## RhSn (P213)
DFT (r2SCAN) results
conventional cell volume (8 atoms): 136.9 Å³

## AlSi2S (#164)
r2SCAN+D4 results
conventional cell volume: 169.1 Å³
number of formula units Z: 2

## RbScO2 (#166)
DFT (r2SCAN) results
conventional cell volume (hexagonal axes): 175.8 Å³
number of atoms in the cell: 12

## CoMnPt2O6 (#65)
DFT (r2SCAN) results
conventional cell volume (Z = 2): 215.8 Å³

## Ti3NbCN3 (Amm2)
DFT (r2SCAN) results
conventional cell volume (Z = 2): 159.5 Å³

## BaPbGeO4 (#19)
DFT (r2SCAN) results
conventional cell volume: 489.2 Å³
number of formula units Z: 4

## TiCoGeSi (#31)
DFT (r2SCAN) results
conventional cell volume: 107.1 Å³
number of formula units Z: 2

## K4BaAs2 (#62)
r2SCAN+rVV10 results
conventional cell volume: 1026 Å³
number of formula units Z: 4

## Fe2PtPd (Pmmm)
DFT (PBEsol) results
conventional cell volume (4 atoms): 53.18 Å³

## ScHf2In3 (Cmmm)
DFT (r2SCAN) results
conventional cell volume: 258.7 Å³
number of formula units Z: 2

## AlBN2 (#25)
r2SCAN+D3(BJ) results
conventional cell volume: 186.1 Å³
number of atoms in the cell: 16
volume per atom: 11.63 Å³

## Ti10Hg2PbB16 (P3m1)
DFT (r2SCAN) results
conventional cell volume (29 atoms): 306.0 Å³